DFT results

According to r²SCAN, pyroxene CaZnGe2O6 has a relative coherence contribution to the lattice thermal conductivity at room temperature (r2SCAN) of 13 %, an anisotropy factor κ_lat(max)/κ_lat(min) at room temperature from the BTE with the r2SCAN meta-GGA of 1.78, a lowest directional κ_L at room temperature (r2SCAN, phonon BTE) of 3.15 W/mK, a r2SCAN average phonon linewidth-to-frequency ratio at room temperature of 2.4 %, a lattice contribution to the thermal conductivity at room temperature, maximized over direction (Boltzmann equation, r2SCAN functional) of 5.61 W/mK and a Λ_50 at room temperature (phonon BTE, r2SCAN) of 22.9 nm.